Computed values

When tetragonal HfSiC2 (space group P-4m2) (+1.5% isotropic strain within the (001) plane) is calculated with r²SCAN, the strain along the (001) plane normal is -1.343 %.

We ran GGA-PBEsol on tetragonal KCdSb (space group P4/nmm) (-2% isotropic strain within the (001) plane) and found that its strain along the (001) plane normal is 1.581 %.

When Ge3Si (space group P-4m2) (-3% biaxial strain in the (001) plane) is calculated with r²SCAN, the strain along the (001) plane normal is 2.061 %.

We ran GGA-PBEsol on tetragonal Mg3ZnO4 (space group P4/mmm) (-0.8% isotropic strain within the (001) plane) and found that its strain along the (001) plane normal is 0.606 %.

When tetragonal GaB2N2P (space group I-4m2) (+1.2% isotropic strain within the (001) plane) is calculated with GGA-PBEsol, the strain along the (001) plane normal is -0.790 %.

When tetragonal Zn2STe (space group P-4m2) (+1.2% isotropic strain within the (001) plane) is calculated with GGA-PBEsol, the strain along the (001) plane normal is -1.448 %.

We ran GGA-PBEsol on tetragonal BaCu2S2 (space group I4/mmm) (+3% isotropic strain within the (001) plane) and found that its strain along the (001) plane normal is -2.507 %.

We ran GGA-PBEsol on alpha-beryllium sulphate (+1% isotropic strain within the (001) plane) and found that its strain along the (001) plane normal is -0.549 %.

We ran GGA-PBEsol on Ca3BN3 (space group P4/mmm) (-1.2% biaxial strain in the (001) plane) and found that its strain along the (001) plane normal is 0.813 %.

When tetragonal lanthanum dicarbide (-1.2% isotropic strain within the (001) plane) is calculated with r²SCAN, the strain along the (001) plane normal is 0.186 %.

When NaZnSb (space group P4/nmm) (-1% biaxial strain in the (001) plane) is calculated with GGA-PBEsol (remark: doubtful), the strain along the (001) plane normal is 0.738 %.

We ran GGA-PBEsol on t-zirconium dioxide (+3% isotropic strain within the (001) plane) and found that its strain along the (001) plane normal is -1.059 %.